Formula & Symmetry & Method & Volume [Å³/atom] \\
\hline
titanium aluminide (TiAl) & P-3m1 & PBEsol & 16.4 \\
FeGaN2 & Pna2_1 & r²SCAN+rVV10 & 11.3 \\